DFT results

| compound | space group | functional | result |
|---|---|---|---|
| CaYAgSe3 | P2_1/m, #11 | DFT (r2SCAN) | Ag root mean square displacement (1D RMSD) at 0 K 0.048 Å; Ca root mean square displacement (1D RMSD) at 0 K 0.059 Å; Y root mean square displacement (1D RMSD) at 0 K 0.041 Å; Se root mean square displacement (1D RMSD) at 0 K 0.044 Å |
| Ge3(PO4)F3 | P1, #1 | DFT (r2SCAN) | hull distance 16 meV per atom; E_coh per atom 4.64 eV atom⁻¹; ρ 3.41 g/cm³ |